[DFT-r2SCAN] Au8Ca in I4/mmm: energy above hull = 71 meV/atom, cohesive energy = 3.50 eV/atom, states at Fermi level = 0.33 per eV per atom, unenhanced Sommerfeld coefficient = 7.02 mJ/(mol K²), density = 16.23 g/cm³, formation energy with spin-orbit coupling = -0.227 eV/atom
[DFT-r2SCAN] PtRhMgSc in F-43m: energy above hull = 0.0 meV/atom, cohesive energy = 5.22 eV/atom, states at Fermi level = 0.42 per eV per atom, unenhanced Sommerfeld coefficient = 3.96 mJ/(mol K²), density = 9.53 g/cm³, formation energy with spin-orbit coupling = -0.997 eV/atom
[DFT-r2SCAN] hP12-tungsten diboride (WB2): isochoric heat capacity (50 K) = 6.0 J/(mol K), isochoric heat capacity (100 K) = 17.4 J/(mol K), isochoric heat capacity (200 K) = 34.5 J/(mol K), isochoric heat capacity (298 K) = 48.0 J/(mol K), isochoric heat capacity (600 K) = 65.7 J/(mol K), isochoric heat capacity (1000 K) = 71.1 J/(mol K)
[DFT-r2SCAN] La4AgAl in P4/mmm: energy above hull = 42 meV/atom, cohesive energy = 3.92 eV/atom, states at Fermi level = 0.79 per eV per atom, unenhanced Sommerfeld coefficient = 11.22 mJ/(mol K²), density = 6.07 g/cm³
[DFT-r2SCAN] Sc2Pt7Al12 in P-6: energy above hull = 88 meV/atom, cohesive energy = 5.30 eV/atom, states at Fermi level = 0.33 per eV per atom, unenhanced Sommerfeld coefficient = 16.4 mJ/(mol K²), density = 8.63 g/cm³, formation energy with spin-orbit coupling = -0.965 eV/atom
[DFT-r2SCAN] GaZr2 in I4/mcm: vibrational entropy (50 K) = 9.0 J/(mol K), vibrational entropy (100 K) = 34.5 J/(mol K), vibrational entropy (200 K) = 76.5 J/(mol K), vibrational entropy (298 K) = 104.4 J/(mol K), vibrational entropy (600 K) = 155.4 J/(mol K), vibrational entropy (1000 K) = 193.5 J/(mol K)
[r2SCAN+rVV10] tetragonal CsAuI3 perovskite in I4/mmm: vibrational entropy (50 K) = 87.5 J/(mol K), vibrational entropy (100 K) = 159.0 J/(mol K), vibrational entropy (200 K) = 240.5 J/(mol K), vibrational entropy (298 K) = 289.5 J/(mol K), vibrational entropy (600 K) = 376.0 J/(mol K), vibrational entropy (1000 K) = 439.5 J/(mol K)
[DFT-r2SCAN] Zr3Sc5 in Cmmm: energy above hull = 74 meV/atom, cohesive energy = 4.59 eV/atom, states at Fermi level = 1.30 per eV per atom, unenhanced Sommerfeld coefficient = 24.48 mJ/(mol K²), density = 4.32 g/cm³